| formula | symmetry | system | theory | result |
|---|---|---|---|---|
| Ba3Cu3Sc4O12 | I4/mcm | at a temperature of 600 K | r2SCAN | lattice thermal conductivity κ_L of an individual 100 nm crystallite along the a axis 1.3 W/mK; grain-interior phonon thermal conductivity parallel to b at 100 nm grain size 1.3 W/mK; lattice thermal conductivity κ_L of an individual 100 nm crystallite along the c axis 1.6 W/mK |
| BaCaAg2As2 | P-3m1 | at a temperature of 300 K | r2SCAN+rVV10 | lattice thermal conductivity κ_L of an individual 100 nm crystallite along the a axis 1.8 W/mK; grain-interior phonon thermal conductivity parallel to b at 100 nm grain size 1.8 W/mK; lattice thermal conductivity κ_L of an individual 100 nm crystallite along the c axis 1.0 W/mK |
| ZnAl4As4Se | R3m | at 600 K | r2SCAN | lattice thermal conductivity κ_L of an individual 100 nm crystallite along the a axis 7.7 W/mK; grain-interior phonon thermal conductivity parallel to b at 100 nm grain size 7.7 W/mK; lattice thermal conductivity κ_L of an individual 100 nm crystallite along the c axis 2.8 W/mK |
| K2NiF4-type Rb2MgF4 | I4/mmm | at 300 K | r2SCAN | lattice thermal conductivity κ_L of an individual 100 nm crystallite along the a axis 3.1 W/mK; grain-interior phonon thermal conductivity parallel to b at 100 nm grain size 3.1 W/mK; lattice thermal conductivity κ_L of an individual 100 nm crystallite along the c axis 1.2 W/mK |
| Sr3MgPtO6 | R-3c | at 300 K | r2SCAN | lattice thermal conductivity κ_L of an individual 100 nm crystallite along the a axis 3.4 W/mK; grain-interior phonon thermal conductivity parallel to b at 100 nm grain size 3.4 W/mK; lattice thermal conductivity κ_L of an individual 100 nm crystallite along the c axis 5.0 W/mK |
| Ag2CuAsS4 | I-4 | at a temperature of 300 K | r2SCAN | lattice thermal conductivity κ_L of an individual 100 nm crystallite along the a axis 0.45 W/mK; grain-interior phonon thermal conductivity parallel to b at 100 nm grain size 0.45 W/mK; lattice thermal conductivity κ_L of an individual 100 nm crystallite along the c axis 0.34 W/mK |
| Co2(SeO3)F2 | Pnma | at a temperature of 600 K | r2SCAN+U | lattice thermal conductivity κ_L of an individual 100 nm crystallite along the a axis 2.1 W/mK; grain-interior phonon thermal conductivity parallel to b at 100 nm grain size 3.0 W/mK; lattice thermal conductivity κ_L of an individual 100 nm crystallite along the c axis 1.8 W/mK |
| In2MoSbO8 | Cmmm | at a temperature of 300 K | r2SCAN+U | lattice thermal conductivity κ_L of an individual 100 nm crystallite along the a axis 14 W/mK; grain-interior phonon thermal conductivity parallel to b at 100 nm grain size 9.1 W/mK; lattice thermal conductivity κ_L of an individual 100 nm crystallite along the c axis 19 W/mK |
| CoMnO4 | Pmc21 | at a temperature of 300 K | r2SCAN+U+rVV10 | lattice thermal conductivity κ_L of an individual 100 nm crystallite along the a axis 87 W/mK; grain-interior phonon thermal conductivity parallel to b at 100 nm grain size 79 W/mK; lattice thermal conductivity κ_L of an individual 100 nm crystallite along the c axis 2.2 W/mK |
| PbAc3Ga5O14 | P321 | at a temperature of 300 K | r2SCAN | lattice thermal conductivity κ_L of an individual 100 nm crystallite along the a axis 1.1 W/mK; grain-interior phonon thermal conductivity parallel to b at 100 nm grain size 1.1 W/mK; lattice thermal conductivity κ_L of an individual 100 nm crystallite along the c axis 1.5 W/mK |
| Na3IrO4 | Cmmm | at 600 K | r2SCAN | lattice thermal conductivity κ_L of an individual 100 nm crystallite along the a axis 1.8 W/mK; grain-interior phonon thermal conductivity parallel to b at 100 nm grain size 1.9 W/mK; lattice thermal conductivity κ_L of an individual 100 nm crystallite along the c axis 5.7 W/mK |
| iridium(III) bromide | C2/m | at a temperature of 300 K | r2SCAN+rVV10 | lattice thermal conductivity κ_L of an individual 100 nm crystallite along the a axis 5.5 W/mK; grain-interior phonon thermal conductivity parallel to b at 100 nm grain size 5.3 W/mK; lattice thermal conductivity κ_L of an individual 100 nm crystallite along the c axis 1.1 W/mK |
| MgNiMn3O8 | R-3m | at a temperature of 600 K | r2SCAN+U | lattice thermal conductivity κ_L of an individual 100 nm crystallite along the a axis 7.6 W/mK; grain-interior phonon thermal conductivity parallel to b at 100 nm grain size 7.6 W/mK; lattice thermal conductivity κ_L of an individual 100 nm crystallite along the c axis 3.1 W/mK |
| CuPtGaO4 | Imma | at 600 K | r2SCAN | lattice thermal conductivity κ_L of an individual 100 nm crystallite along the a axis 2.6 W/mK; grain-interior phonon thermal conductivity parallel to b at 100 nm grain size 3.1 W/mK; lattice thermal conductivity κ_L of an individual 100 nm crystallite along the c axis 2.3 W/mK |
| K2SrZn2O4 | C2/m | at a temperature of 300 K | r2SCAN | lattice thermal conductivity κ_L of an individual 100 nm crystallite along the a axis 1.4 W/mK; grain-interior phonon thermal conductivity parallel to b at 100 nm grain size 2.3 W/mK; lattice thermal conductivity κ_L of an individual 100 nm crystallite along the c axis 2.0 W/mK |
| tellurium trioxide | Pnna | at a temperature of 600 K | r2SCAN | lattice thermal conductivity κ_L of an individual 100 nm crystallite along the a axis 6.2 W/mK; grain-interior phonon thermal conductivity parallel to b at 100 nm grain size 5.4 W/mK; lattice thermal conductivity κ_L of an individual 100 nm crystallite along the c axis 5.4 W/mK |
| lanthanum disulfide | Pnma | at a temperature of 300 K | r2SCAN | lattice thermal conductivity κ_L of an individual 100 nm crystallite along the a axis 2.2 W/mK; grain-interior phonon thermal conductivity parallel to b at 100 nm grain size 1.6 W/mK; lattice thermal conductivity κ_L of an individual 100 nm crystallite along the c axis 2.4 W/mK |
| CoCr2SeS3 | Imm2 | at a temperature of 600 K | r2SCAN | lattice thermal conductivity κ_L of an individual 100 nm crystallite along the a axis 4.5 W/mK; grain-interior phonon thermal conductivity parallel to b at 100 nm grain size 4.5 W/mK; lattice thermal conductivity κ_L of an individual 100 nm crystallite along the c axis 4.0 W/mK |
| SrAs2O6 | P-31m | at a temperature of 300 K | r2SCAN | lattice thermal conductivity κ_L of an individual 100 nm crystallite along the a axis 12 W/mK; grain-interior phonon thermal conductivity parallel to b at 100 nm grain size 12 W/mK; lattice thermal conductivity κ_L of an individual 100 nm crystallite along the c axis 4.2 W/mK |
| SrUP2S8 | P42/mbc | at a temperature of 600 K | r2SCAN+rVV10 | lattice thermal conductivity κ_L of an individual 100 nm crystallite along the a axis 0.55 W/mK; grain-interior phonon thermal conductivity parallel to b at 100 nm grain size 0.55 W/mK; lattice thermal conductivity κ_L of an individual 100 nm crystallite along the c axis 0.92 W/mK |
| Ba5Re3O15Cl | P63cm | at a temperature of 300 K | r2SCAN | lattice thermal conductivity κ_L of an individual 100 nm crystallite along the a axis 0.63 W/mK; grain-interior phonon thermal conductivity parallel to b at 100 nm grain size 0.63 W/mK; lattice thermal conductivity κ_L of an individual 100 nm crystallite along the c axis 0.82 W/mK |
| SmCrTeO6 | P-31c | at a temperature of 600 K | r2SCAN+U | lattice thermal conductivity κ_L of an individual 100 nm crystallite along the a axis 4.0 W/mK; grain-interior phonon thermal conductivity parallel to b at 100 nm grain size 4.0 W/mK; lattice thermal conductivity κ_L of an individual 100 nm crystallite along the c axis 3.1 W/mK |
| Ba(SCN)Cl | P21/m | at a temperature of 300 K | r2SCAN | lattice thermal conductivity κ_L of an individual 100 nm crystallite along the a axis 1.3 W/mK; lattice thermal conductivity κ_L of an individual 100 nm crystallite along the c axis 0.69 W/mK |
| Sr4AsPBr2 | P2/m | at a temperature of 600 K | r2SCAN+rVV10 | lattice thermal conductivity κ_L of an individual 100 nm crystallite along the a axis 0.93 W/mK; grain-interior phonon thermal conductivity parallel to b at 100 nm grain size 1.0 W/mK; lattice thermal conductivity κ_L of an individual 100 nm crystallite along the c axis 0.62 W/mK |